| Crystal | Space group | Method | Result |
|---|---|---|---|
| triclinic Cs2U2W2O13 | P-1 | r²SCAN | stiffness matrix element C44 39.3 GPa; stiffness matrix element C55 9.9 GPa; stiffness matrix element C66 16.2 GPa; stiffness matrix element C14 1.6 GPa; stiffness matrix element C15 -2.8 GPa; stiffness matrix element C16 -5.1 GPa |
| YAuGa | P-6m2 | r²SCAN | mean Bader basin volume V_Bader of Y 15.4 Å3; mean Bader basin volume V_Bader of Au 27.4 Å3; mean Bader basin volume V_Bader of Ga 19.4 Å3 |